DFT results

compound	symmetry	functional	remark	result
hexagonal NaIBr2	P63/mmc, hexagonal	GGA-PBEsol	doubtful	average high-frequency dielectric constant 3.901; mean long-wavelength refractive index 1.975
rhombohedral MgSc2SnO6	R3, rhombohedral	r²SCAN+D3(BJ)-ATM	-	average high-frequency dielectric constant 3.987; mean long-wavelength refractive index 1.997; optical anisotropy Δn (ne − no) -0.054